Calculations on rock-salt NdSe [Fm-3m] with LDA (remark: other calculations of this phase find no net moment) yield a net magnetic moment of 3.81 μB/formula unit.

With r2SCAN+rVV10, we obtain for Gd2ICl5 [Pm] a magnetic moment of 14.0 μB/formula unit.

Calculations on Pr24Mg7Ti [P4/mmm] with r2SCAN (remark: 4f moments left out) yield a total magnetic moment of 0.00 μB/formula unit.

With r2SCAN+U, we obtain for TlCa3Fe2O8 [Pmm2] a net moment per formula unit of 0.00 μB.

With PBE, we obtain for RuRh2Co3 [P3m1] (remark: another spin order may be lower) a net moment of 5.18 μB/formula unit.

Calculations on NaMgPuCl6 [P-31c] with r2SCAN+U yield a magnetic moment per formula unit of 5.00 μB.

Calculations on SmOsGe [I4/mmm] with r2SCAN (remark: 4f moments left out) yield a total magnetic moment of 0.00 μB per formula unit.

With r2SCAN, we obtain for Re3MnGa2Al2Si4 [P4mm] a magnetic moment per formula unit of 0.00 μB.

With r2SCAN, we obtain for MoB [I4_1/amd] a magnetic moment per formula unit of 0.00 μB.

With r2SCAN+rVV10, we obtain for Rb3As [P6_3/mmc] a magnetic moment per formula unit of 0.00 μB.

Calculations on Fe2VAs3 [Pm] with PBE yield a magnetic moment of 0.47 μB/formula unit.

With r2SCAN, we obtain for Pt8Te [I4/mmm] a total spin moment per formula unit of 0.00 μB.

With PBE, we obtain for MnCu7Sb4 [Amm2] (remark: another spin order may be lower) a net moment of 3.20 μB/formula unit.

With LDA, we obtain for V2MnPd8 [C2/m] a net moment per formula unit of 5.54 μB.

With r2SCAN, we obtain for Ba2HgBr6 [Fm-3m] a total spin moment of 0.00 μB per formula unit.

With BLYP, we obtain for TaCo2Al [Fm-3m] a magnetic moment of 2.00 μB per formula unit.

Calculations on antifluorite K2ReCl6 with MVS (remark: not the ground state) yield a magnetic moment per formula unit of 3.00 μB.

With r2SCAN, we obtain for ReMn3Co8Ge4 [Pm-3m] a total magnetic moment per formula unit of 20.0 μB.

Calculations on TiV2O7 [C2/m] with r2SCAN yield a total magnetic moment of 0.00 μB/formula unit.

With r2SCAN+U, we obtain for MgMoO3(SeO3) [P2_13] a magnetic moment per formula unit of 0.00 μB.

Calculations on SnMo2VS8 [P-6m2] with PBE+D3(BJ) (remark: another spin order may be lower) yield a magnetic moment per formula unit of 0.78 μB.

With PBE, we obtain for Mo2Ni3Si [P63/mmc] a net moment of 0.00 μB/formula unit.

With PBE+U, we obtain for Na2Mn2F7 [Imm2] (remark: another spin order may be lower) a total magnetic moment per formula unit of 9.00 μB.

Calculations on Ni3Co4Al [P4/mmm] with r2SCAN (remark: another spin order may be lower) yield a magnetic moment of 8.5 μB/formula unit.

Calculations on Ag2Al2Te3S [C2] with r2SCAN yield a net magnetic moment per formula unit of 0.00 μB.

With HSE03, we obtain for FeMoO4Cl [P4/nmm] (remark: not the ground state) a net magnetic moment per formula unit of 5.00 μB.

Calculations on CaNiTi2O6 [R3] with r2SCAN+U yield a net moment of 0.00 μB per formula unit.

With r2SCAN, we obtain for MoNi4As2 [P42/mnm] a net magnetic moment of 0.00 μB/formula unit.

With r2SCAN, we obtain for Ca3Pd4Sn13 [Pm-3n] a net moment per formula unit of 0.00 μB.

With r2SCAN+rVV10, we obtain for Rb2PdSe4 [C2/m] a net moment of 0.00 μB/formula unit.

Calculations on AlTi9N12 [C2/m] with r2SCAN yield a magnetic moment of 0.00 μB per formula unit.

With r2SCAN+rVV10, we obtain for Cs2Pd7Sb2 [P321] a net magnetic moment per formula unit of 0.00 μB.